First-principles data

Crystal & Symmetry & Functional & Result \\
\hline
hexagonal BaCuO$_2$ & No. 194 & r2SCAN+U & Bader partial charge averaged over Ba sites 1.61 e; Bader partial charge averaged over Cu sites 0.75 e; Bader partial charge averaged over O sites -1.18 e \\
Y7Ir3 & P63mc & r2SCAN meta-GGA & Bader partial charge averaged over Y sites 1.24 e; Bader partial charge averaged over Ir sites -2.91 e \\
monoclinic V$_7$P$_4$ & No. 12 & r2SCAN meta-GGA & Bader partial charge averaged over V sites 0.92 e; Bader partial charge averaged over P sites -1.61 e \\
tetragonal Cs$_2$NpS$_2$Cl$_2$ & No. 139 & r2SCAN+rVV10 & Bader partial charge averaged over Cs sites 0.84 e; Bader partial charge averaged over Np sites 2.10 e; Bader partial charge averaged over S sites -1.12 e; Bader partial charge averaged over Cl sites -0.77 e \\
monoclinic ScV$_2$O$_6$ & No. 8 & r2SCAN+U & Bader partial charge averaged over Sc sites 2.15 e; Bader partial charge averaged over V sites 2.28 e; Bader partial charge averaged over O sites -1.12 e \\
Ag5Cl2F3 & C2/m & r2SCAN meta-GGA & Bader partial charge averaged over Ag sites 0.69 e; Bader partial charge averaged over Cl sites -0.58 e; Bader partial charge averaged over F sites -0.75 e \\
trigonal K$_3$Ac(BO$_3$)$_2$ & No. 164 & r2SCAN meta-GGA & Bader partial charge averaged over K sites 0.85 e; Bader partial charge averaged over Ac sites 2.32 e; Bader partial charge averaged over B sites 2.39 e; Bader partial charge averaged over O sites -1.61 e \\
Pd9Sb2Te & P4/mmm & r2SCAN meta-GGA & Bader partial charge averaged over Pd sites -0.17 e; Bader partial charge averaged over Sb sites 0.67 e; Bader partial charge averaged over Te sites 0.16 e \\